First-principles data

When the Ag(111)/YTaO4(−111) (M′-fergusonite structure) interface is calculated with r2SCAN+rVV10, the spacing is 2.33 Å.

When In(101) on ZrO2(−111) (baddeleyite structure) is calculated with r2SCAN+rVV10, the spacing is 2.22 Å.

We ran r2SCAN+rVV10 on Ir(001) on In2O3(11−20) (corundum structure) and found that its spacing is 1.92 Å.

We ran r2SCAN+rVV10 on the Ir(001)/Ga2O3(010) (β-gallia structure) interface and found that its spacing is 1.53 Å.

We ran r2SCAN+rVV10 on Pd(001) on C(001) (diamond structure) and found that its spacing is 1.81 Å.

When CuPd(110) on Ta2C(01−11) (anti-CdI2 structure) is calculated with r2SCAN+rVV10, the spacing is 2.12 Å.

We ran r2SCAN+rVV10 on TiAl(101) on B-ended ZrB2(0001) (aluminium diboride structure) and found that its spacing is 1.78 Å.

We ran r2SCAN+rVV10 on Ta(110) on LaAlO3(10−14) (rhombohedral perovskite structure) and found that its spacing is 1.44 Å.

We ran r2SCAN+rVV10 on the Sn(100)/CaF2(110) (fluorite structure) interface and found that its spacing is 3.04 Å.

When Ag(111) on HfO2(111) (baddeleyite structure) is calculated with r2SCAN+rVV10, the spacing is 2.21 Å.

When the Re(0001)/LaInO3(010) (orthorhombic perovskite structure) interface is calculated with r2SCAN+rVV10, the spacing is 1.99 Å.

We ran r2SCAN+rVV10 on the Ag(001)/GaN(11−20) (wurtzite structure) interface and found that its spacing is 2.13 Å.

We ran r2SCAN+rVV10 on PtTe2 monolayer in contact with TaN(100) (remark: the sheet didn't stay whole) and found that its spacing is 2.81 Å, its work function of the contact is 3.15 eV and its change of vacuum level on adding the sheet is 1.37 eV.

When the Ni(111)/Ga2O3(0001) (corundum structure) interface is calculated with r2SCAN+rVV10, the spacing is 2.00 Å.

When the Ti(0001)/Sr-terminated SrHfO3(101) (orthorhombic perovskite structure) interface is calculated with r2SCAN+rVV10, the spacing is 2.40 Å.

When the TiN(001)/Zr-terminated SrZrO3(010) (orthorhombic perovskite structure) interface is calculated with r2SCAN+rVV10, the spacing is 2.11 Å.